First-principles data

* CaMnTc₂O₆ [P2₁/m]: r²SCAN+U unit cell volume 223.8 Å³, number of atoms in the cell 20
* La₃Sn₄ [Cmcm]: DFT (r2SCAN) cell volume 879.2 Å³, number of formula units Z 4, volume per atom 31.40 Å³